Calculated properties

## rock-salt SrO in Fm-3m
HSE06 hybrid DFT results
magnetic moment: 0.00 μB per formula unit